Hf2RuPd in P4/mmm was studied in r²SCAN, where its DOS at the Fermi level (SOC included) equals 0.68 per eV per atom.